DFT results

crystal	space group	method	result
AuBr5Li4	R3m	r2SCAN+D4	unit cell volume (hexagonal axes, Z = 3) 765.0 Å³
NbO4Zr	P-4m2	MACE-MPA-0 (machine-learned potential)	unit cell volume 67.84 Å³; number of formula units Z 1
GeO12Sr4Ti3	Im-3m	DFT-r2SCAN	unit cell volume (Z = 2) 467.2 Å³
Au2CaGeTi	I-4m2	DFT (LDA)	unit cell volume (10 atoms) 191.2 Å³
Rh5SnZr2	Pbam	DFT-r2SCAN	unit cell volume 255.7 Å³; number of formula units Z 2
BiF8Sb	P2_1/m	r2SCAN+rVV10	unit cell volume 286.0 Å³; number of formula units Z 2; volume per atom 14.30 Å³
klockmannite copper(II) selenide	-	DFT-PBEsol	unit cell volume 232.6 Å³; number of atoms in the cell 12
NiPdGe2	Pmn21	DFT-r2SCAN	unit cell volume 118.4 Å³; number of formula units Z 2; volume per atom 14.80 Å³
K2PbS4Zn2	C2/m	DFT-HSE06	unit cell volume (Z = 2) 458.5 Å³; volume per atom 25.47 Å³
CoHfIrSi2	Cmme	DFT-r2SCAN	unit cell volume 285.5 Å³; number of atoms in the cell 20; volume per atom 14.28 Å³
La2AuN2F	P2/m	DFT-r2SCAN	unit cell volume (Z = 1) 118.1 Å³
Co2IrPd5Pt2	P4/mmm	DFT-r2SCAN	unit cell volume (Z = 1) 142.7 Å³
dimolybdenum phosphide	I4/mcm	PET-OMAD-S (machine-learned potential)	unit cell volume (12 atoms) 165.2 Å³; volume per atom 13.76 Å³
AlKNi2O6	P6_3/m	r2SCAN+U	unit cell volume 259.0 Å³; number of atoms in the cell 20; volume per atom 12.95 Å³
rock-salt CsF	Fm-3m	DFT (LDA)	unit cell volume 195.8 Å³; number of atoms in the cell 8
Ag2In3Ni	P3m1	SevenNet-l3i5 (machine-learned potential)	unit cell volume 122.5 Å³; number of atoms in the cell 6